DFT-PBEsol run on monoclinic PdPtNi3GeSi3 (Pm) finished: cell volume = 115.7 Å³, number of formula units Z = 1
DFT-r2SCAN run on HfNbSi4C6 (Cm) finished: cell volume = 283.0 Å³, number of formula units Z = 2, volume per atom = 11.79 Å³
DFT-PBEsol run on rhombohedral Ga4BP4Sb (R3m) finished: cell volume (hexagonal axes) = 594.2 Å³, number of atoms in the cell = 30, volume per atom = 19.81 Å³
DFT-r2SCAN run on Sc7Nb2B6O6 (P-3m1) finished: cell volume (Z = 1) = 216.9 Å³, volume per atom = 10.33 Å³
SevenNet-0 (machine-learned potential) run on tetragonal DyMn2GeSi (I4mm) finished: cell volume (10 atoms) = 162.3 Å³
DFT-PBEsol run on Ti3Ru (Cmcm) finished: cell volume = 242.4 Å³, number of atoms in the cell = 16
DFT-PBEsol run on orthorhombic ZrMoSiGe (Pmm2) finished: cell volume (Z = 2) = 133.0 Å³
DFT-r2SCAN run on monoclinic La4PTe3 (C2/m) finished: cell volume (16 atoms) = 520.5 Å³